formula  space group  functional  result
KAlH4  I-4m2  MACE-MPA-0 (machine-learned potential)  unit cell volume (12 atoms) 188.3 Å³
NbRuSi2  Pnma  LDA  unit-cell volume (48 atoms) 665.8 Å³
Sr2GeP4  I-42d  r2SCAN  cell volume V 695.0 Å³; number of atoms in the cell 28
Hf3Ti3C4Bi2  P3m1  r2SCAN  cell volume 180.8 Å³; number of atoms in the cell 12
WVS2Se2  P-6m2  r2SCAN+D3(BJ)  volume of the conventional unit cell (6 atoms) 114.2 Å³
TiNb  Fd-3m  PET-OMAD-S (machine-learned potential)  cell volume V 270.6 Å³; number of atoms in the cell 16
Cd3Zn4Se7  R3m  SevenNet-l3i5 (machine-learned potential)  unit cell volume (hexagonal axes) 1103 Å³; number of formula units Z 3
La2WN4  Fddd  LDA  unit cell volume (Z = 8) 914.3 Å³
NbSe2  P63/mmc  r2SCAN+SOC  unit cell volume (Z = 2) 153.4 Å³
InGaPSb  Pm  PET-OMat-S (machine-learned potential)  volume of the unit cell 224.9 Å³; number of formula units Z 2
SrPtSb  P-6m2  r2SCAN  conventional cell volume 81.03 Å³; number of atoms in the cell 3
Au2CdZn3AlGaS8  P1  PBEsol  volume of the conventional unit cell 328.2 Å³; number of formula units Z 1
Sr3Fe2VO9  P-3m1  r2SCAN+U  unit-cell volume 174.0 Å³; number of formula units Z 1
RhTeBr  P3m1  PET-OMat-S+D3(BJ) (machine-learned potential)  unit cell volume (Z = 1) 72.63 Å³; volume per atom 24.21 Å³
HfNiAu  Cmcm  r2SCAN  unit cell volume 195.4 Å³; number of atoms in the cell 12
Ba2ScReO6  Fm-3m  r2SCAN  unit cell volume 544.0 Å³; number of formula units Z 4; volume per atom 13.60 Å³
Ge3S2Se2Te2  C2/m  rev-vdW-DF2  unit-cell volume (18 atoms) 430.8 Å³
tetragonal SiS2  I-42d  PBEsol  cell volume (12 atoms) 259.8 Å³; volume per atom 21.65 Å³
GaH2F  P4/mmm  PBE  volume of the conventional unit cell (Z = 1) 47.06 Å³
RbMnFeS3  C2221  r2SCAN  conventional cell volume 557.0 Å³; number of formula units Z 4; volume per atom 23.21 Å³
La2CuSi  Pmmm  MS-B86bl  conventional cell volume (4 atoms) 98.82 Å³
NaLi2BrI2  I4/mmm  r2SCAN  unit cell volume (12 atoms) 325.4 Å³
LiIrGe4  I4/mcm  r2SCAN+rVV10  unit-cell volume (24 atoms) 374.6 Å³
Cd2Zn8Te5SSe4  Pm  Stillinger-Weber (force field)  volume of the unit cell 523.5 Å³; number of atoms in the cell 20